Simulation summary

compound, space group, theory, remark, E_f [eV per atom]
monoclinic Sn7Se2Te5, C2/m, rVV10, doubtful: it includes the strain energy of another functional's geometry, -0.32